Computed values

r²SCAN predicts that K<sub>2</sub>B<sub>4</sub>O<sub>5</sub>(OH)<sub>4</sub>·H<sub>2</sub>O in P-1, No. 2 has an elastic stiffness C11 of 59.9 GPa, an elastic stiffness C12 of 22.9 GPa, an elastic stiffness C13 of 24.8 GPa, an elastic stiffness C22 of 56.0 GPa, an elastic stiffness C23 of 19.5 GPa and an elastic stiffness C33 of 56.3 GPa.
r²SCAN gives CoGeTe in Pbca, No. 61 an elastic stiffness C11 of 266 GPa, an elastic stiffness C12 of 48.4 GPa, an elastic stiffness C13 of 41.0 GPa, an elastic stiffness C22 of 244 GPa, an elastic stiffness C23 of 53.0 GPa and an elastic stiffness C33 of 211 GPa.
r²SCAN predicts that CuTiTeO6 in C2/c has an elastic stiffness C44 of 26.9 GPa, an elastic stiffness C55 of 34.0 GPa, an elastic stiffness C66 of 72.7 GPa, an elastic stiffness C15 of -4.2 GPa, an elastic stiffness C25 of 2.1 GPa and an elastic stiffness C35 of 8.4 GPa.
r²SCAN gives MgAu<sub>7</sub> in Fm-3m, No. 225 an elastic stiffness C11 of 155 GPa, an elastic stiffness C12 of 132 GPa and an elastic stiffness C44 of 25.7 GPa.